First-principles data

Compound & Symmetry & Method & Result \\
\hline
intermetallic SmPt4In & F-43m, no. 216 & DFT-r2SCAN & unit cell volume 443.0 Å³; number of formula units Z 4; volume per atom 18.46 Å³ \\
HfSeS & C2/m, no. 12 & PET-MAD-S 1.6+D3(BJ) (machine-learned potential) & unit cell volume (Z = 4) 286.4 Å³ \\
Sr2CaAlO4F & Fmmm, no. 69 & DFT-r2SCAN & unit cell volume (72 atoms) 964.8 Å³; volume per atom 13.40 Å³ \\
Ge2SeTe & P21/m & DFT (LDA) & unit cell volume 186.2 Å³; number of atoms in the cell 8; volume per atom 23.27 Å³ \\
rock-salt LaN & Fm-3m & DFT-PBEsol & unit cell volume (8 atoms) 144.9 Å³ \\
Ge5S2Se3 & I4/mmm, no. 139 & r²SCAN50 & unit cell volume 442.2 Å³; number of formula units Z 2; volume per atom 22.11 Å³ \\
Ti3NiPd2Ge2Si & Amm2, no. 38 & DFT-PBEsol & unit cell volume (Z = 2) 258.7 Å³; volume per atom 14.37 Å³ \\
intermetallic PtCuAl2 & P-3m1, no. 164 & DFT-PBE & unit cell volume 66.58 Å³; number of atoms in the cell 4 \\
intermetallic Li2Au3Sn & P-3m1, no. 164 & DFT-r2SCAN & unit cell volume (Z = 1) 100.8 Å³ \\
alpha-strontium metasilicate & - & rigid-ion Morse (force field) & unit cell volume 922.7 Å³; number of atoms in the cell 60; volume per atom 15.38 Å³ \\
intermetallic RuCuZn & P4/nmm, no. 129 & MS-B86bl & unit cell volume 77.67 Å³; number of formula units Z 2 \\
HfMnIrRh & F-43m & DFT-PBEsol & unit cell volume (Z = 4) 245.7 Å³ \\
MgTi4 & Immm & DFT-r2SCAN & unit cell volume (10 atoms) 184.4 Å³ \\
intermetallic NbMoPt4 & Pmmm, no. 47 & DFT-PBEsol & unit cell volume (6 atoms) 91.10 Å³; volume per atom 15.18 Å³ \\
HfIn2 & P4/mmm & vdW-DF-C09 & unit cell volume (3 atoms) 68.88 Å³ \\
HgMgS2 (mercury magnesium sulfide) & P3m1, no. 156 & SevenNet-l3i5 (machine-learned potential) & unit cell volume (4 atoms) 100.4 Å³; volume per atom 25.09 Å³ \\